crystal, symmetry, functional, conventional cell volume (Z = 2) [Å³]
SrPdCuGa2, "I-4m2, No. 119", r²SCAN, 196.9